Calculated properties

full-Heusler Fe₂TaAl | r2SCAN meta-GGA | effective mass of electrons 1.20 m₀
Cs₂Ho₂PuS₆ (C2/m, no. 12) | r²SCAN+rVV10 | effective mass of electrons 40.00 m₀
FrScPo₂ (P6₃/mmc, no. 194) | r²SCAN+rVV10 | effective mass of electrons 0.62 m₀
EuGa₂As₂O₇ (R32, no. 155) | r2SCAN meta-GGA | effective mass of electrons 1.70 m₀
Ca2RuP4 (Pbca) | r2SCAN meta-GGA | effective mass of electrons 0.44 m₀
Ba₂SnVO₆ (I4/mmm, no. 139) | r²SCAN+U | effective mass of electrons 4.00 m₀
TePCl (P3m1, no. 156) | GLLB-SC | effective mass of electrons 0.22 m₀
NaAlP₂O₇ (P2₁/c, no. 14) | r2SCAN meta-GGA | effective mass of electrons 0.51 m₀